Sc5NiAl4 (P4/mmm)
functional: r²SCAN
second-order elastic constant C11: 119 GPa
second-order elastic constant C12: 70.8 GPa
second-order elastic constant C13: 78.0 GPa
second-order elastic constant C33: 95.7 GPa
second-order elastic constant C44: 76.4 GPa
second-order elastic constant C66: 90.1 GPa

Bi1 N1 O5 Sr1 (Cm)
functional: r²SCAN
second-order elastic constant C44: 19.6 GPa
second-order elastic constant C55: 17.1 GPa
second-order elastic constant C66: 19.4 GPa
second-order elastic constant C15: 3.5 GPa
second-order elastic constant C25: -0.1 GPa
second-order elastic constant C35: -1.6 GPa

Ba3 Ir4 Sn4 (I-43m)
functional: r²SCAN
second-order elastic constant C11: 146 GPa
second-order elastic constant C12: 66.3 GPa
second-order elastic constant C44: 43.5 GPa

Ga1 In5 Mg4 (P-1)
functional: r²SCAN
second-order elastic constant C24: 0.3 GPa
second-order elastic constant C25: -1.5 GPa
second-order elastic constant C26: -0.3 GPa
second-order elastic constant C34: 0.1 GPa
second-order elastic constant C35: 3.7 GPa
second-order elastic constant C36: -0.9 GPa